Calculated properties

Task: estimate the r²SCAN result for ScHfP2 (I41/amd).
Answer: conventional cell volume 290.9 Å³ and number of atoms in the cell 16